{"compound": "Pd13Al2", "space_group": "C2/m", "method": "r2SCAN meta-GGA", "net magnetic moment [μB/formula unit]": 0.00}
{"compound": "Li2Ba4SrGa2P4H2S2", "space_group": "Pm", "method": "r2SCAN meta-GGA", "net magnetic moment [μB/formula unit]": 0.00}
{"compound": "YbNi4As2", "space_group": "P42/mnm", "method": "r2SCAN meta-GGA", "net magnetic moment [μB/formula unit]": 0.00}
{"compound": "Mg2MnVO4", "space_group": "P2/m", "method": "r2SCAN meta-GGA", "net magnetic moment [μB/formula unit]": 0.00}